{"formula": "NaMn4N4", "sg": "I4/m", "xc": "r2SCAN meta-GGA", "cell volume V (Z = 2) [Å³]": 194.8, "volume per atom [Å³]": 10.82}
{"formula": "AlRu7", "sg": "P2/m", "xc": "BEEF-vdW", "unit cell volume (Z = 1) [Å³]": 112.3, "volume per atom [Å³]": 14.04}
{"formula": "orthorhombic titanium tin oxide TiSn3O8", "sg": "Pmm2", "xc": "r2SCAN meta-GGA", "volume of the conventional unit cell (12 atoms) [Å³]": 140.9}
{"formula": "tetragonal Al4PAs2Sb", "sg": "P-4m2", "xc": "optB88-vdW", "unit cell volume [Å³]": 194.2, "number of formula units Z": 1}
{"formula": "triclinic calcium nickel tungsten oxide Ca7Ni12WO32", "sg": "P1", "xc": "r2SCAN+U", "volume of the unit cell [Å³]": 575.6, "number of atoms in the cell": 52}
{"formula": "trigonal cadmium zinc telluride CdZnTe2", "sg": "P3m1", "xc": "PET-OMAD-S (machine-learned potential)", "conventional cell volume [Å³]": 124.3, "number of formula units Z": 1}
{"formula": "orthorhombic metaboric acid", "sg": "P212121", "xc": "r2SCAN+rVV10", "cell volume V [Å³]": 107.0, "number of atoms in the cell": 16, "volume per atom [Å³]": 6.690}
{"formula": "tetragonal Li2HgAl intermetallic", "sg": "P4/mmm", "xc": "DFT (PBEsol)", "unit-cell volume (Z = 1) [Å³]": 63.88, "volume per atom [Å³]": 15.97}
{"formula": "monoclinic yttrium bismuth oxide Y4Bi2O9", "sg": "C2/m", "xc": "r2SCAN meta-GGA", "volume of the conventional unit cell [Å³]": 436.8, "number of atoms in the cell": 30}
{"formula": "monoclinic Ag2Au8Zn intermetallic", "sg": "C2/m", "xc": "r2SCAN meta-GGA", "conventional cell volume [Å³]": 378.0, "number of formula units Z": 2, "volume per atom [Å³]": 17.18}
{"formula": "WSO6", "sg": "P4mm", "xc": "DFT (PBEsol)", "unit cell volume [Å³]": 95.72, "number of formula units Z": 1}
{"formula": "cubic calcium hexaboride", "sg": "Pm-3m", "xc": "PET-OMAD-S (machine-learned potential)", "unit-cell volume (7 atoms) [Å³]": 70.36, "volume per atom [Å³]": 10.05}
{"formula": "tetragonal bismuth oxyselenide", "sg": "I4/mmm", "xc": "DFT (PBEsol)", "unit cell volume (10 atoms) [Å³]": 182.2, "volume per atom [Å³]": 18.22}
{"formula": "La6GeSb2", "sg": "Amm2", "xc": "r2SCAN+D3(BJ)", "volume of the unit cell [Å³]": 564.2, "number of atoms in the cell": 18}
{"formula": "tetragonal strontium hafnium tin sulfide Sr2HfSnS6", "sg": "P4mm", "xc": "r2SCAN meta-GGA", "volume of the conventional unit cell (10 atoms) [Å³]": 267.7, "volume per atom [Å³]": 26.77}
{"formula": "trigonal iron cobalt telluride FeCoTe2", "sg": "P-3m1", "xc": "DFT-LDA", "cell volume (Z = 1) [Å³]": 66.76, "volume per atom [Å³]": 16.69}
{"formula": "chalcopyrite BeCN2", "sg": "I-42d", "xc": "MS0", "conventional cell volume (16 atoms) [Å³]": 97.35, "volume per atom [Å³]": 6.084}
{"formula": "monoclinic potassium indium iodide K3In2I5", "sg": "C2/m", "xc": "PET-MAD-S 1.6 (machine-learned potential)", "unit-cell volume [Å³]": 873.0, "number of atoms in the cell": 20}
{"formula": "Hf4SnSSe9", "sg": "Cm", "xc": "HSE06+D3", "unit-cell volume (Z = 2) [Å³]": 768.2}
{"formula": "tetragonal Ag4TeO5", "sg": "I-4m2", "xc": "r2SCAN meta-GGA", "unit cell volume [Å³]": 311.0, "number of atoms in the cell": 20}
{"formula": "hexagonal Mo4AgGeC2", "sg": "P-6m2", "xc": "DFT (PBEsol)", "unit-cell volume [Å³]": 107.1, "number of formula units Z": 1}
{"formula": "orthorhombic yttrium tungsten carbide YWC2", "sg": "Pnma", "xc": "DFT (PBEsol)", "unit-cell volume (Z = 4) [Å³]": 203.4}
{"formula": "tetragonal Ti2VAu intermetallic", "sg": "P4/mmm", "xc": "r2SCAN meta-GGA", "unit cell volume [Å³]": 64.60, "number of atoms in the cell": 4, "volume per atom [Å³]": 16.15}
{"formula": "monoclinic RbPBr6", "sg": "C2/m", "xc": "DFT-LDA", "remark": "doubtful: it relaxed to a cell whose proportions differ from the given one's by over 8%", "conventional cell volume [Å³]": 488.7, "number of atoms in the cell": 16}
{"formula": "Y12Ni6Pb", "sg": "Im-3", "xc": "r2SCAN meta-GGA", "unit cell volume [Å³]": 927.6, "number of formula units Z": 2}
{"formula": "α-beryllium hydride", "xc": "vdW-DF2", "unit cell volume [Å³]": 311.0, "number of atoms in the cell": 36}
{"formula": "trigonal sodium lithium yttrium arsenide NaLi2YAs2", "sg": "P-3m1", "xc": "MACE-MPA-0 (machine-learned potential)", "unit cell volume (6 atoms) [Å³]": 115.9}
{"formula": "L12 PtCu3", "xc": "PBE0", "cell volume (Z = 1) [Å³]": 51.12}
{"formula": "Fr2La6N2Te7", "sg": "C2/m", "xc": "r2SCAN+rVV10", "unit-cell volume [Å³]": 1280, "number of atoms in the cell": 34, "volume per atom [Å³]": 37.65}
{"formula": "tetragonal copper beryllium gallium telluride CuBe2GaTe4", "sg": "I-4", "xc": "r2SCAN meta-GGA", "unit cell volume [Å³]": 398.7, "number of atoms in the cell": 16, "volume per atom [Å³]": 24.92}
{"formula": "BiSF", "sg": "P21/m", "xc": "r2SCAN+rVV10", "unit cell volume [Å³]": 109.9, "number of formula units Z": 2}
{"formula": "cubic HfTaW4 intermetallic", "sg": "F-43m", "xc": "r2SCAN meta-GGA", "volume of the unit cell [Å³]": 424.8, "number of formula units Z": 4}